{"compound": "monoclinic Cu₂HgSnTe₂S₂", "space_group": "C2, monoclinic", "method": "HSE06+D3", "total magnetic moment [μB per formula unit]": 0.00}